Simulation summary

At the r²SCAN, quasi-harmonic to first order, at constant pressure, with the electrons' part, if any level, Cd3CaGe4P8 [P-4, #81] shows a heat capacity at constant pressure at 300 K by r2SCAN of 358 J/(mol K).
At the r²SCAN, quasi-harmonic to first order, at constant pressure, with the electrons' part, if any level, LaRe4Ge2 [Cmmm] shows a heat capacity at constant pressure at 300 K by r2SCAN of 168.7 J/(mol K).
At the r²SCAN+rVV10, quasi-harmonic to first order, at constant pressure level, Ba(OH)2·H2O [Pm, #6] shows a heat capacity at constant pressure at 300 K by r2SCAN of 118.4 J/(mol K).
According to r²SCAN, quasi-harmonic to first order, at constant pressure, with the electrons' part, if any, BaRaPo2 [R-3m, #166] has a heat capacity at constant pressure at 300 K by r2SCAN of 100.8 J/(mol K).